Computed values

## Li4PdHfO6 in C2
r²SCAN results
nearest-neighbour bond length d(Pd–O): 2.01 Å
nearest-neighbour bond length d(Li–O): 2.02 Å
nearest-neighbour bond length d(Hf–O): 2.08 Å

## SrYPdSe3 in Cmcm
r²SCAN results
nearest-neighbour bond length d(Pd–Se): 2.51 Å
nearest-neighbour bond length d(Y–Se): 2.89 Å
nearest-neighbour bond length d(Sr–Se): 3.13 Å